At the r2SCAN+rVV10 level, the Cr(110)/1L WSi2N4 junction shows a work of separation without relaxation of 0.929 J m⁻², a monolayer–substrate separation of 2.20 Å, a contact work function of 5.06 eV and a VL shift on addition of the two-dimensional layer of -1.75 eV. According to r2SCAN+rVV10, FrMgSbTe3 [P21/m] has a NN Mg–Te separation of 2.79 Å, a NN Sb–Te separation of 2.85 Å and a NN Fr–Te separation of 3.90 Å. According to r2SCAN, Co6H [P-31m] has a calculated density of 8.94 g/cm^3, an energy of cohesion of 4.34 eV per atom and an electronic DOS g(EF) of 0.64 per eV per atom. At the HSE06 level, C14H18O3 [P21] shows a theoretical energy gap of 4.37 eV. At the r2SCAN+rVV10 level, CsZnScTe3 [Cmcm] shows a ⟨q_Bader⟩(Cs) of 0.78 e, a ⟨q_Bader⟩(Zn) of 0.53 e, a ⟨q_Bader⟩(Sc) of 1.72 e and a ⟨q_Bader⟩(Te) of -1.01 e. At the r2SCAN level, Ag2SrF8 [I422] shows an energy at which optical absorption first reaches 10 per micrometre of 3.459 eV, a refractive index n (λ = 589 nm) of 1.932, an imaginary refractive index (589 nm) of 0.016, a refractive index n (λ = 193 nm) of 0.951 and an imaginary refractive index (193 nm) of 0.010. According to r2SCAN, BiIn6Mg [C2/m] (remark: metallic, and in good metals electrons carry most of the heat) has a B/G of 3.56, a longitudinal sound velocity of 2.76 km s⁻¹, a vt of 1.25 km s⁻¹, an average sound speed v_avg of 1.41 km s⁻¹, a θD of 137 K and a κ_min of 0.31 W m-1 K-1. According to r2SCAN, ZnNbTi3 [C2/m] has a N(EF) of 0.91 per eV per atom. At the r2SCAN level, Ru2FeSn [Fm-3m] shows a Ru spin moment magnitude (with SOC) of 0.55 Bohr magnetons, a Fe spin moment magnitude (with SOC) of 3.35 Bohr magnetons and a spin contribution to the total magnetic moment with SOC of 4.34 μB per formula unit. According to r2SCAN, Y3C4 [P4/mnc] has a max. phonon frequency of 1675 cm-1, a phonon band centre of 386 cm-1, a Debye temperature θD from the average phonon frequency of 740 K, a largest gap in the vibrational density of states (VDOS) of 472 cm-1, a vibrational zero-point energy of 71.7 meV atom⁻¹ and a constant-volume specific heat (Cv, 298 K) of 0.424 kJ/(kg K). At the r2SCAN level, RuMn2Sc3Ge3 [Amm2] shows an abs(CQ) for Ru of 32.2 MHz and a highest Ru NQR frequency of 9.65 MHz. At the r2SCAN+rVV10 level, TlNbH2Cl8 [P-1] shows a V/N of 23.8 Å3/atom. According to r2SCAN+rVV10, SrNb4O6(001)/RbCaF3(100) (remark: this method failed a lab check: work of separation) has an interface separation energy of 0.90 J m⁻². According to r2SCAN+U, Ni7GdO12 [Im-3] has a magnetic moment of 0.70 μB/atom. According to PBEsol, Al4GaSb5 [I-4m2] has an incompressibility of 53 GPa. At the rigid-ion Morse (force field) level, Al2SrGe2O8 [P-3] shows a frequency of the lowest Γ-point optical mode (negative values denote imaginary frequencies) of 96.24 cm-1. At the r2SCAN+rVV10 level, CrAgO3F [C2/m] shows an energy above the hull (EAH) of 31 meV atom⁻¹, an energy of cohesion of 4.29 eV per atom and a calculated density of 4.58 g/cm^3. At the r2SCAN+U level, TaTiO4 [I41md] shows a linear pressure coefficient of Eg of -18.4 meV/GPa, a theoretical volume deformation potential of the band gap aV of 4.14 eV, a theoretical direct band gap deformation potential ∂Eg,dir/∂ln V of 4.08 eV, a d ln M/d ln V of 0.28 and a bulk modulus of 225 GPa. At the r2SCAN+rVV10 shifted to the HSE06 gap level, SnIn2I2Br2 [C2/m] shows a principal refractive index at 589 nm (axis inclined 10° to c) of 2.67, a refractive index along the b axis at 589 nm of 3.04 and a n(589 nm) nearly ⊥ bc of 3.38. According to r2SCAN, the (001) face of Pt5Ni3 [P4/mmm] (Pt termination above Ni, Pt and Ni) has a work function Φ of 5.53 eV. At the r2SCAN shifted to the HSE06 gap + SOC level, AgScTe2 [R3m] shows a theoretical onset–gap separation (E_onset − E_gap) of 0.91 eV, an optical absorption edge at 10 μm⁻¹ (direct transitions only) of 1.94 eV, a direct optical absorption coefficient α at λ = 589 nm of 15 per μm and a maximum theoretical PV efficiency for a 0.5-micrometer-thick absorber (direct absorption only) of 8.7 %. At the r2SCAN+rVV10 shifted to the HSE06 gap level, C12H18N4Se2 [C2/c] shows a static refractive index n(0) of 1.83, an ε_inf of 3.34, a refractive index n (λ = 589 nm) of 1.88, a zero-frequency electronic birefringence Δn(0) of 0.330, a birefringence at 589 nm of 0.384 and an Abbe number Vd of 21. According to r2SCAN+rVV10 with HSE06 band edges, interstitial Te in defect chalcopyrite ZnGa2Te4 [I-4] (remark: further charges may be stable) has a (+2/0) defect level above the top of the valence band of 0.26 eV, a (+2/0) defect level below the bottom of the conduction band of 1.54 eV, a (0/−1) defect level above the top of the valence band of 1.53 eV and a (0/−1) defect level below the bottom of the conduction band of 0.28 eV. At the r2SCAN+U level, Sr2VMoO6 [Pmmm] shows a ⟨q_Bader⟩(Sr) of 1.64 e, a ⟨q_Bader⟩(V) of 2.11 e, a ⟨q_Bader⟩(Mo) of 2.47 e and a ⟨q_Bader⟩(O) of -1.31 e.